Computed values

Formula; Symmetry; Functional; Result
HfVS4; C2/m; rev-vdW-DF2; volume of the unit cell (Z = 2) 234.3 Å³
TiSnPtSe6; P312; rev-vdW-DF2; "cell volume V 215.5 Å³; number of atoms in the cell 9; volume per atom 23.95 Å³"